Computed values

Compound  Space group  Case  Method  Result
A15 triniobium aluminide  Pm-3n, no. 223  (221)-oriented surface  DFT (r2SCAN)  work function Φ 3.90 eV
TlBa2(OH)7  C2/c  -  DFT (r2SCAN)  mean Bader effective charge Q_B of Tl 1.63 e; mean Bader effective charge Q_B of Ba 1.66 e; mean Bader effective charge Q_B of O -1.27 e; mean Bader effective charge Q_B of H 0.56 e
KRb2VO4  I-42m, no. 121  at 2.5 GPa  hybrid DFT (HSE06)  calculated lowest direct bandgap 5.613 eV
GaB2P3  Imm2  -  DFT (PBEsol)  conduction-band effective mass 0.32 m_0